HSE06 gives NiAgCu3 in #160 (remark: another spin order may be lower) a net moment per formula unit of 1.03 μB. r2SCAN+rVV10 gives MgGaSiAs3 in #20 a total spin moment per formula unit of 0.00 μB. r2SCAN+rVV10 gives CeRuAsN in #129 a total spin moment per formula unit of 0.00 μB. vdW-DF2 predicts that MnPtO4 in #12 (remark: another spin order may be lower) has a net magnetic moment of 3.0 μB per formula unit. HSE06 gives MnGeCl4 in #12 (remark: other calculations of this phase find no net moment) a magnetic moment of 5.00 μB per formula unit. HSE06 gives Cs3K(SO4)Te in #31 a total magnetic moment of 0.00 μB/formula unit. r2SCAN gives L12 Fe3Pd in #221 a net moment per formula unit of 9.23 μB. PBEsol predicts that PVO4 in #63 (remark: other calculations of this phase find no net moment) has a magnetic moment of 2.00 μB/formula unit. r2SCAN+rVV10 predicts that Ba5Ti4Ge(BO3)10 in R-3c has a magnetic moment per formula unit of 0.00 μB. r2SCAN gives Cd2Si2As3P in #5 a total spin moment of 0.00 μB per formula unit. r2SCAN+rVV10 gives Tl2SrO2 in R-3m a net moment of 0.00 μB/formula unit. r2SCAN gives NiAu3 in P4/nmm (remark: the magnetic order is undecided) a magnetic moment of 0.63 μB per formula unit.